First-principles data

r²SCAN+rVV10 shifted to the HSE06 gap predicts that C14H10Cl2N2 (P21/c) has a photon energy hν at the 1 per micron onset of direct absorption of 3.14 eV, a calculated offset of the absorption onset above the band gap of 0.22 eV, a photon energy hν at the 10 per micron onset of direct absorption of 3.17 eV, a linear absorption coefficient (direct transitions, 589 nm) of 0.00 per μm and an ideal solar cell efficiency for a 0.5 μm thick absorber with direct absorption only of 2.9 %.
r²SCAN shifted to the HSE06 gap predicts that triclinic SnPbTl$_2$F$_6$ (P1) has a photon energy hν at the 1 per micron onset of direct absorption of 4.22 eV, a calculated offset of the absorption onset above the band gap of 0.40 eV, a photon energy hν at the 10 per micron onset of direct absorption of 4.52 eV, a linear absorption coefficient (direct transitions, 589 nm) of 0.00 per μm and an ideal solar cell efficiency for a 0.5 μm thick absorber with direct absorption only of 0.0 %.
r²SCAN+U shifted to the HSE06 gap predicts that johannsenite (MnCaSi$_2$O$_6$) has a photon energy hν at the 1 per micron onset of direct absorption of 5.70 eV, a calculated offset of the absorption onset above the band gap of 1.07 eV, a photon energy hν at the 10 per micron onset of direct absorption of 7.53 eV, a linear absorption coefficient (direct transitions, 589 nm) of 0.00 per μm and an ideal solar cell efficiency for a 0.5 μm thick absorber with direct absorption only of 0.0 %.
r²SCAN shifted to the HSE06 gap gives monoclinic Al$_2$Sr$_2$SiO$_7$ (P2$_1$) a photon energy hν at the 1 per micron onset of direct absorption of 6.32 eV, a calculated offset of the absorption onset above the band gap of 0.34 eV, a photon energy hν at the 10 per micron onset of direct absorption of 7.53 eV, a linear absorption coefficient (direct transitions, 589 nm) of 0.00 per μm and an ideal solar cell efficiency for a 0.5 μm thick absorber with direct absorption only of 0.0 %.
r²SCAN shifted to the HSE06 gap predicts that trigonal AlP$_3$O$_9$ (P-3c1) has a photon energy hν at the 1 per micron onset of direct absorption of 8.93 eV, a calculated offset of the absorption onset above the band gap of 1.17 eV, a photon energy hν at the 10 per micron onset of direct absorption of 9.75 eV, a linear absorption coefficient (direct transitions, 589 nm) of 0.00 per μm and an ideal solar cell efficiency for a 0.5 μm thick absorber with direct absorption only of 0.0 %.
r²SCAN+rVV10 shifted to the HSE06 gap predicts that monoclinic PdBF$_5$ (C2/c) has a photon energy hν at the 1 per micron onset of direct absorption of 3.20 eV, a calculated offset of the absorption onset above the band gap of 0.05 eV, a photon energy hν at the 10 per micron onset of direct absorption of 3.99 eV, a linear absorption coefficient (direct transitions, 589 nm) of 0.00 per μm and an ideal solar cell efficiency for a 0.5 μm thick absorber with direct absorption only of 2.8 %.
r²SCAN+U shifted to the HSE06 gap gives α-MnF$_4$ a photon energy hν at the 1 per micron onset of direct absorption of 4.27 eV, a calculated offset of the absorption onset above the band gap of 0.09 eV, a photon energy hν at the 10 per micron onset of direct absorption of 5.55 eV, a linear absorption coefficient (direct transitions, 589 nm) of 0.00 per μm and an ideal solar cell efficiency for a 0.5 μm thick absorber with direct absorption only of 0.0 %.
r²SCAN shifted to the HSE06 gap predicts that Ca2MnS3 (Pnma) has a photon energy hν at the 1 per micron onset of direct absorption of 3.33 eV, a calculated offset of the absorption onset above the band gap of 0.30 eV, a photon energy hν at the 10 per micron onset of direct absorption of 3.75 eV, a linear absorption coefficient (direct transitions, 589 nm) of 0.00 per μm and an ideal solar cell efficiency for a 0.5 μm thick absorber with direct absorption only of 1.9 %.
r²SCAN+rVV10 shifted to the HSE06 gap predicts that triclinic C$_{24}$H$_{24}$MnN$_6$O$_{10}$ (P-1) has a photon energy hν at the 1 per micron onset of direct absorption of 5.03 eV, a calculated offset of the absorption onset above the band gap of 1.71 eV, a photon energy hν at the 10 per micron onset of direct absorption of 5.08 eV, a linear absorption coefficient (direct transitions, 589 nm) of 0.00 per μm and an ideal solar cell efficiency for a 0.5 μm thick absorber with direct absorption only of 0.3 %.
r²SCAN+rVV10 shifted to the HSE06 gap predicts that triclinic C$_{12}$H$_{18}$Cl$_4$N$_4$Zn (P-1) has a photon energy hν at the 1 per micron onset of direct absorption of 4.13 eV, a calculated offset of the absorption onset above the band gap of 0.14 eV, a photon energy hν at the 10 per micron onset of direct absorption of 4.29 eV, a linear absorption coefficient (direct transitions, 589 nm) of 0.00 per μm and an ideal solar cell efficiency for a 0.5 μm thick absorber with direct absorption only of 0.0 %.
r²SCAN shifted to the HSE06 gap gives K3Sr2SbO6 (C2/m) a photon energy hν at the 1 per micron onset of direct absorption of 4.40 eV, a calculated offset of the absorption onset above the band gap of 0.39 eV, a photon energy hν at the 10 per micron onset of direct absorption of 5.15 eV, a linear absorption coefficient (direct transitions, 589 nm) of 0.00 per μm and an ideal solar cell efficiency for a 0.5 μm thick absorber with direct absorption only of 0.0 %.
r²SCAN+rVV10 shifted to the HSE06 gap predicts that RbICl6 (C2/c) has a photon energy hν at the 1 per micron onset of direct absorption of 3.03 eV, a calculated offset of the absorption onset above the band gap of 0.16 eV, a photon energy hν at the 10 per micron onset of direct absorption of 3.09 eV, a linear absorption coefficient (direct transitions, 589 nm) of 0.00 per μm and an ideal solar cell efficiency for a 0.5 μm thick absorber with direct absorption only of 3.9 %.
r²SCAN+rVV10 shifted to the HSE06 gap gives monoclinic MgSbO$_2$Cl (P2$_1$/m) a photon energy hν at the 1 per micron onset of direct absorption of 4.77 eV, a calculated offset of the absorption onset above the band gap of 0.47 eV, a photon energy hν at the 10 per micron onset of direct absorption of 5.04 eV, a linear absorption coefficient (direct transitions, 589 nm) of 0.00 per μm and an ideal solar cell efficiency for a 0.5 μm thick absorber with direct absorption only of 0.0 %.
r²SCAN+U shifted to the HSE06 gap predicts that monoclinic MnNiBa$_2$ClF$_7$ (P2$_1$/m) has a photon energy hν at the 1 per micron onset of direct absorption of 4.86 eV, a calculated offset of the absorption onset above the band gap of 0.14 eV, a photon energy hν at the 10 per micron onset of direct absorption of 5.22 eV, a linear absorption coefficient (direct transitions, 589 nm) of 0.00 per μm and an ideal solar cell efficiency for a 0.5 μm thick absorber with direct absorption only of 0.0 %.
r²SCAN shifted to the HSE06 gap gives BaSrZrO4 (I4mm) a photon energy hν at the 1 per micron onset of direct absorption of 5.48 eV, a calculated offset of the absorption onset above the band gap of 0.78 eV, a photon energy hν at the 10 per micron onset of direct absorption of 5.79 eV, a linear absorption coefficient (direct transitions, 589 nm) of 0.00 per μm and an ideal solar cell efficiency for a 0.5 μm thick absorber with direct absorption only of 0.0 %.
r²SCAN+rVV10 shifted to the HSE06 gap predicts that rhombohedral PtO$_2$ (R-3m) has a photon energy hν at the 1 per micron onset of direct absorption of 3.62 eV, a calculated offset of the absorption onset above the band gap of 0.49 eV, a photon energy hν at the 10 per micron onset of direct absorption of 3.98 eV, a linear absorption coefficient (direct transitions, 589 nm) of 0.00 per μm and an ideal solar cell efficiency for a 0.5 μm thick absorber with direct absorption only of 0.7 %.
r²SCAN+U+rVV10 shifted to the HSE06 gap gives monoclinic MnFr$_2$Br$_4$ (P2$_1$/m) a photon energy hν at the 1 per micron onset of direct absorption of 4.84 eV, a calculated offset of the absorption onset above the band gap of 0.19 eV, a photon energy hν at the 10 per micron onset of direct absorption of 5.82 eV, a linear absorption coefficient (direct transitions, 589 nm) of 0.00 per μm and an ideal solar cell efficiency for a 0.5 μm thick absorber with direct absorption only of 0.0 %.
r²SCAN shifted to the HSE06 gap gives hexagonal KPuO$_5$C (P6$_3$/mmc) a photon energy hν at the 1 per micron onset of direct absorption of 5.56 eV, a calculated offset of the absorption onset above the band gap of 1.02 eV, a photon energy hν at the 10 per micron onset of direct absorption of 7.30 eV, a linear absorption coefficient (direct transitions, 589 nm) of 0.00 per μm and an ideal solar cell efficiency for a 0.5 μm thick absorber with direct absorption only of 0.0 %.
r²SCAN+rVV10 shifted to the HSE06 gap gives KCeS2 (R-3m) a photon energy hν at the 1 per micron onset of direct absorption of 2.97 eV, a calculated offset of the absorption onset above the band gap of 0.02 eV, a photon energy hν at the 10 per micron onset of direct absorption of 5.42 eV, a linear absorption coefficient (direct transitions, 589 nm) of 0.00 per μm and an ideal solar cell efficiency for a 0.5 μm thick absorber with direct absorption only of 4.4 %.
r²SCAN shifted to the HSE06 gap predicts that trigonal NpPtSrO$_6$ (P-31c) has a photon energy hν at the 1 per micron onset of direct absorption of 3.09 eV, a calculated offset of the absorption onset above the band gap of 0.17 eV, a photon energy hν at the 10 per micron onset of direct absorption of 3.51 eV, a linear absorption coefficient (direct transitions, 589 nm) of 0.00 per μm and an ideal solar cell efficiency for a 0.5 μm thick absorber with direct absorption only of 3.6 %.
r²SCAN shifted to the HSE06 gap gives Ho5O4(TeO3)2Cl3 (C2/m) (remark: 4f levels left out) a photon energy hν at the 1 per micron onset of direct absorption of 4.91 eV, a calculated offset of the absorption onset above the band gap of 0.00 eV, a photon energy hν at the 10 per micron onset of direct absorption of 5.39 eV, a linear absorption coefficient (direct transitions, 589 nm) of 0.00 per μm and an ideal solar cell efficiency for a 0.5 μm thick absorber with direct absorption only of 0.0 %.
r²SCAN+U shifted to the HSE06 gap gives Bi4CoFe3O12 (P1) a photon energy hν at the 1 per micron onset of direct absorption of 3.28 eV, a calculated offset of the absorption onset above the band gap of 0.25 eV, a photon energy hν at the 10 per micron onset of direct absorption of 3.47 eV, a linear absorption coefficient (direct transitions, 589 nm) of 0.00 per μm and an ideal solar cell efficiency for a 0.5 μm thick absorber with direct absorption only of 2.1 %.
r²SCAN+rVV10 shifted to the HSE06 gap predicts that K3Y2ScS6 (C2/m) has a photon energy hν at the 1 per micron onset of direct absorption of 3.91 eV, a calculated offset of the absorption onset above the band gap of 0.80 eV, a photon energy hν at the 10 per micron onset of direct absorption of 3.98 eV, a linear absorption coefficient (direct transitions, 589 nm) of 0.00 per μm and an ideal solar cell efficiency for a 0.5 μm thick absorber with direct absorption only of 0.1 %.
r²SCAN+rVV10 shifted to the HSE06 gap gives HgC4N2H4Cl2 (C2/m) a photon energy hν at the 1 per micron onset of direct absorption of 3.80 eV, a calculated offset of the absorption onset above the band gap of 0.31 eV, a photon energy hν at the 10 per micron onset of direct absorption of 3.97 eV, a linear absorption coefficient (direct transitions, 589 nm) of 0.00 per μm and an ideal solar cell efficiency for a 0.5 μm thick absorber with direct absorption only of 0.3 %.
r²SCAN+rVV10 shifted to the HSE06 gap gives triclinic V$_2$O$_5$ (P1) a photon energy hν at the 1 per micron onset of direct absorption of 4.00 eV, a calculated offset of the absorption onset above the band gap of 0.22 eV, a photon energy hν at the 10 per micron onset of direct absorption of 4.09 eV, a linear absorption coefficient (direct transitions, 589 nm) of 0.00 per μm and an ideal solar cell efficiency for a 0.5 μm thick absorber with direct absorption only of 0.0 %.
r²SCAN+rVV10 shifted to the HSE06 gap gives monoclinic Rb$_3$BS$_3$ (P2$_1$/c) a photon energy hν at the 1 per micron onset of direct absorption of 3.76 eV, a calculated offset of the absorption onset above the band gap of 0.06 eV, a photon energy hν at the 10 per micron onset of direct absorption of 4.62 eV, a linear absorption coefficient (direct transitions, 589 nm) of 0.00 per μm and an ideal solar cell efficiency for a 0.5 μm thick absorber with direct absorption only of 0.3 %.
r²SCAN+U shifted to the HSE06 gap gives orthorhombic VSnO$_4$ (Cmmm) a photon energy hν at the 1 per micron onset of direct absorption of 2.84 eV, a calculated offset of the absorption onset above the band gap of 0.10 eV, a photon energy hν at the 10 per micron onset of direct absorption of 4.26 eV, a linear absorption coefficient (direct transitions, 589 nm) of 0.00 per μm and an ideal solar cell efficiency for a 0.5 μm thick absorber with direct absorption only of 6.0 %.
r²SCAN+rVV10 shifted to the HSE06 gap gives triclinic C$_{16}$H$_{28}$Cl$_2$N$_4$NiO$_8$ (P-1) a photon energy hν at the 1 per micron onset of direct absorption of 5.30 eV, a calculated offset of the absorption onset above the band gap of 0.45 eV, a photon energy hν at the 10 per micron onset of direct absorption of 5.66 eV, a linear absorption coefficient (direct transitions, 589 nm) of 0.00 per μm and an ideal solar cell efficiency for a 0.5 μm thick absorber with direct absorption only of 0.0 %.
r²SCAN shifted to the HSE06 gap gives orthorhombic Al$_2$Se$_3$ (Pnma) a photon energy hν at the 1 per micron onset of direct absorption of 3.50 eV, a calculated offset of the absorption onset above the band gap of 0.34 eV, a photon energy hν at the 10 per micron onset of direct absorption of 3.87 eV, a linear absorption coefficient (direct transitions, 589 nm) of 0.00 per μm and an ideal solar cell efficiency for a 0.5 μm thick absorber with direct absorption only of 1.2 %.
r²SCAN shifted to the HSE06 gap predicts that K2UO2F4 (C2/m) has a photon energy hν at the 1 per micron onset of direct absorption of 5.96 eV, a calculated offset of the absorption onset above the band gap of 0.89 eV, a photon energy hν at the 10 per micron onset of direct absorption of 6.43 eV, a linear absorption coefficient (direct transitions, 589 nm) of 0.00 per μm and an ideal solar cell efficiency for a 0.5 μm thick absorber with direct absorption only of 0.0 %.
r²SCAN+rVV10 shifted to the HSE06 gap gives monoclinic C$_6$H$_4$N$_6$O$_8$Pb$_3$ (C2/c) a photon energy hν at the 1 per micron onset of direct absorption of 4.84 eV, a calculated offset of the absorption onset above the band gap of 0.16 eV, a photon energy hν at the 10 per micron onset of direct absorption of 5.17 eV, a linear absorption coefficient (direct transitions, 589 nm) of 0.00 per μm and an ideal solar cell efficiency for a 0.5 μm thick absorber with direct absorption only of 0.0 %.
r²SCAN shifted to the HSE06 gap predicts that K2BaBe2H8 (R-3m) has a photon energy hν at the 1 per micron onset of direct absorption of 5.46 eV, a calculated offset of the absorption onset above the band gap of 0.33 eV, a photon energy hν at the 10 per micron onset of direct absorption of 5.49 eV, a linear absorption coefficient (direct transitions, 589 nm) of 0.00 per μm and an ideal solar cell efficiency for a 0.5 μm thick absorber with direct absorption only of 0.0 %.